Within MACE-MPA-0 (machine-learned potential), Al1 In2 N2 Sb1 in P3m1 (remark: doubtful: the cell is unstable against strain in DFT) is found to have a bulk modulus of 48 GPa.
Within r2SCAN meta-GGA, Co1 Ni3 Te8 in P2/m is found to have a bulk modulus of 55 GPa.